Simulation summary

| compound | space group | functional | result |
|---|---|---|---|
| Bi2HgPdO6 | R3 | r2SCAN | 6s-projected electron count per Bi site in the occupied bands 1.8; occupied Bi 6s band centre relative to the VBM -8.76 eV; 6p-projected electron count per Bi site in the occupied bands 1.4; occupied Bi 6p band centre relative to the VBM -3.84 eV; 5d-projected electron count per Hg site in the occupied bands 9.8; occupied Hg 5d band centre relative to the VBM -5.89 eV |
| trigonal CsFeInH6 | P312 | r2SCAN | 5p-projected electron count per In site in the occupied bands 1.7; occupied In 5p band centre relative to the VBM -3.92 eV; 1s-projected electron count per H site in the occupied bands 1.2; occupied H 1s band centre relative to the VBM -3.73 eV |
| CsH2PO3 | P21/c | r2SCAN | 2p-projected electron count per O site in the occupied bands 5.1; occupied O 2p band centre relative to the VBM -2.04 eV |
| tetragonal LaZrSn | P4/nmm | r2SCAN | 5d-projected electron count per La site in the occupied bands 2.1; band center ε_5d − EF of occupied La states -1.36 eV; 4f-projected electron count per La site in the occupied bands 0.1; band center ε_4f − EF of occupied La states -1.06 eV; 4d-projected electron count per Zr site in the occupied bands 3.0; band center ε_4d − EF of occupied Zr states -1.27 eV |
| Cs2Mg(H2P2O7)2·2H2O | P-1 | r2SCAN | 2p-projected electron count per O site in the occupied bands 5.1; occupied O 2p band centre relative to the VBM -2.75 eV |
| La3Pt8In | R3m | r2SCAN | 5d-projected electron count per La site in the occupied bands 2.2; band center ε_5d − EF of occupied La states -3.51 eV; 4f-projected electron count per La site in the occupied bands 0.2; band center ε_4f − EF of occupied La states -2.54 eV; 5d-projected electron count per Pt site in the occupied bands 8.9; band center ε_5d − EF of occupied Pt states -3.50 eV |
| hexagonal ScCr6P4 | P-6m2 | r2SCAN | 3d-projected electron count per Sc site in the occupied bands 1.9; band center ε_3d − EF of occupied Sc states -3.05 eV; 3d-projected electron count per Cr site in the occupied bands 5.1; band center ε_3d − EF of occupied Cr states -2.44 eV; 3p-projected electron count per P site in the occupied bands 3.9; band center ε_3p − EF of occupied P states -4.64 eV |
| monoclinic CsCuCdO2 | P2/c | r2SCAN | 2p-projected electron count per O site in the occupied bands 5.2; occupied O 2p band centre relative to the VBM -2.77 eV |
| orthorhombic Cs5OCl2F | Cmc21 | r²SCAN+rVV10 | 5p-projected electron count per Cs site in the occupied bands 5.9; occupied Cs 5p band centre relative to the VBM -8.90 eV; 2p-projected electron count per O site in the occupied bands 5.4; occupied O 2p band centre relative to the VBM -0.18 eV; 3p-projected electron count per Cl site in the occupied bands 5.8; occupied Cl 3p band centre relative to the VBM -3.74 eV |
| La3ScIn2 | Ibam | r2SCAN | 5s-projected electron count per In site in the occupied bands 1.2; band center ε_5s − EF of occupied In states -5.25 eV; 5p-projected electron count per In site in the occupied bands 2.4; band center ε_5p − EF of occupied In states -1.14 eV |
| cubic CaAgAu4 | F-43m | r2SCAN | 4d-projected electron count per Ag site in the occupied bands 9.9; band center ε_4d − EF of occupied Ag states -4.53 eV; 5d-projected electron count per Au site in the occupied bands 9.8; band center ε_5d − EF of occupied Au states -4.83 eV |
| tetragonal VNi15In4 | P4/mmm | r2SCAN | 3d-projected electron count per V site in the occupied bands 3.9; band center ε_3d − EF of occupied V states -2.74 eV; 3d-projected electron count per Ni site in the occupied bands 8.9; band center ε_3d − EF of occupied Ni states -1.83 eV; 5s-projected electron count per In site in the occupied bands 1.3; band center ε_5s − EF of occupied In states -6.71 eV |
| rhombohedral LaNiPt2Al4 | R-3m | r2SCAN | 5d-projected electron count per La site in the occupied bands 2.2; band center ε_5d − EF of occupied La states -1.81 eV; 4f-projected electron count per La site in the occupied bands 0.1; band center ε_4f − EF of occupied La states -1.36 eV; 3d-projected electron count per Ni site in the occupied bands 9.0; band center ε_3d − EF of occupied Ni states -2.24 eV |
| monoclinic C4H7N3O2 | P21/c | r²SCAN+rVV10 | 2p-projected electron count per N site in the occupied bands 3.9; occupied N 2p band centre relative to the VBM -5.02 eV |
| monoclinic Ba8NiAgAu2 | P2/m | r2SCAN | 5d-projected electron count per Au site in the occupied bands 9.8; band center ε_5d − EF of occupied Au states -4.89 eV |
| monoclinic Ba3Al2Se6 | C2/c | r²SCAN+rVV10 | 5p-projected electron count per Ba site in the occupied bands 6.0; occupied Ba 5p band centre relative to the VBM -12.42 eV; 3p-projected electron count per Al site in the occupied bands 1.8; 4p-projected electron count per Se site in the occupied bands 5.1; occupied Se 4p band centre relative to the VBM -1.65 eV |
| Ag2Zn5Ga | I4mm | r2SCAN | 4p-projected electron count per Ga site in the occupied bands 3.4; band center ε_4p − EF of occupied Ga states -4.13 eV |
| monoclinic LaFeN3 | C2/m | r2SCAN | 2p-projected electron count per N site in the occupied bands 3.6; occupied N 2p band centre relative to the VBM -5.32 eV |
| MgZnIn14 | P4/mmm | r2SCAN | 3d-projected electron count per Zn site in the occupied bands 10; band center ε_3d − EF of occupied Zn states -7.49 eV; 5s-projected electron count per In site in the occupied bands 1.3; band center ε_5s − EF of occupied In states -4.65 eV; 5p-projected electron count per In site in the occupied bands 1.8; band center ε_5p − EF of occupied In states -3.64 eV |
| LaZn7Al5 | Imm2 | r2SCAN | 5d-projected electron count per La site in the occupied bands 2.9; band center ε_5d − EF of occupied La states -2.62 eV; 4f-projected electron count per La site in the occupied bands 0.2; band center ε_4f − EF of occupied La states -1.23 eV; 3d-projected electron count per Zn site in the occupied bands 9.9; band center ε_3d − EF of occupied Zn states -7.93 eV |
| tetragonal Zr5SnSi2 | I4/mcm | r2SCAN | 3p-projected electron count per Si site in the occupied bands 2.9; band center ε_3p − EF of occupied Si states -2.86 eV |
| tetragonal Hf10FeSb5 | I422 | r2SCAN | 5d-projected electron count per Hf site in the occupied bands 3.2; band center ε_5d − EF of occupied Hf states -2.00 eV; 3d-projected electron count per Fe site in the occupied bands 6.7; band center ε_3d − EF of occupied Fe states -2.41 eV; 5s-projected electron count per Sb site in the occupied bands 1.4; band center ε_5s − EF of occupied Sb states -10.65 eV |
| tetragonal V14Al | P42/mnm | r2SCAN | 3d-projected electron count per V site in the occupied bands 4.0; band center ε_3d − EF of occupied V states -1.46 eV; 3p-projected electron count per Al site in the occupied bands 2.7; band center ε_3p − EF of occupied Al states -2.69 eV |
| monoclinic Mn2Fe2Ru | C2/m | r2SCAN | 3d-projected electron count per Mn site in the occupied bands 5.6; band center ε_3d − EF of occupied Mn states -2.75 eV; 3d-projected electron count per Fe site in the occupied bands 6.7; band center ε_3d − EF of occupied Fe states -2.61 eV; 4d-projected electron count per Ru site in the occupied bands 7.5; band center ε_4d − EF of occupied Ru states -2.74 eV |
| cubic Co2PtTe4 | Fd-3m | r2SCAN | 3d-projected electron count per Co site in the occupied bands 8.0; band center ε_3d − EF of occupied Co states -1.64 eV; 5d-projected electron count per Pt site in the occupied bands 9.1; band center ε_5d − EF of occupied Pt states -3.20 eV; 5s-projected electron count per Te site in the occupied bands 1.8; band center ε_5s − EF of occupied Te states -11.90 eV |
| cubic CsSnBr3 | Pm-3m | r²SCAN+rVV10 | 5p-projected electron count per Cs site in the occupied bands 6.0; occupied Cs 5p band centre relative to the VBM -9.72 eV; 5s-projected electron count per Sn site in the occupied bands 1.9; occupied Sn 5s band centre relative to the VBM -6.68 eV; 5p-projected electron count per Sn site in the occupied bands 1.6; 4p-projected electron count per Br site in the occupied bands 5.5 |
| monoclinic CsAgVBr6 | C2 | r²SCAN+U+rVV10 | 4p-projected electron count per Br site in the occupied bands 5.5; occupied Br 4p band centre relative to the VBM -2.09 eV |
| rhombohedral In2Se3 | R-3c | r²SCAN+rVV10 | 5s-projected electron count per In site in the occupied bands 1.0; band center ε_5s − EF of occupied In states -5.59 eV; 5p-projected electron count per In site in the occupied bands 1.6; 4p-projected electron count per Se site in the occupied bands 4.5; band center ε_4p − EF of occupied Se states -2.07 eV |
| orthorhombic Sc4S3 | Cmmm | r2SCAN | 3d-projected electron count per Sc site in the occupied bands 2.0; band center ε_3d − EF of occupied Sc states -2.82 eV; 3p-projected electron count per S site in the occupied bands 4.7; band center ε_3p − EF of occupied S states -5.63 eV |
| triclinic La2Sn3 | P-1 | r2SCAN | 5d-projected electron count per La site in the occupied bands 2.2; band center ε_5d − EF of occupied La states -2.04 eV; 4f-projected electron count per La site in the occupied bands 0.1; band center ε_4f − EF of occupied La states -1.28 eV; 5s-projected electron count per Sn site in the occupied bands 1.4; band center ε_5s − EF of occupied Sn states -7.18 eV |
| orthorhombic Cr5Fe3 | Cmmm | r2SCAN | 3d-projected electron count per Cr site in the occupied bands 5.0; band center ε_3d − EF of occupied Cr states -2.67 eV; 3d-projected electron count per Fe site in the occupied bands 6.7; band center ε_3d − EF of occupied Fe states -2.93 eV |
| Sc7Rh2Se2 | Imm2 | r2SCAN | 3d-projected electron count per Sc site in the occupied bands 1.8; band center ε_3d − EF of occupied Sc states -1.84 eV; 4d-projected electron count per Rh site in the occupied bands 8.4; band center ε_4d − EF of occupied Rh states -2.90 eV; 4p-projected electron count per Se site in the occupied bands 4.8; band center ε_4p − EF of occupied Se states -4.84 eV |